Q: What does r2SCAN+rVV10 give for C13H15ClN4O3 (No. 1)?
A: The unit cell volume is 690.5 Å³ and the number of formula units Z is 2.

Q: What does DFT (LDA) give for La2GaTe (No. 123)?
A: The unit cell volume is 122.1 Å³ and the number of formula units Z is 1.

Q: What does DFT (PBEsol) give for Ga3AsBi2 (No. 156)?
A: The unit cell volume is 171.5 Å³, the number of formula units Z is 1 and the volume per atom is 28.59 Å³.

Q: What does hybrid DFT (HSE06) give for MgLa2SiSe6 (No. 148)?
A: The unit cell volume (hexagonal axes) is 727.6 Å³ and the number of formula units Z is 3.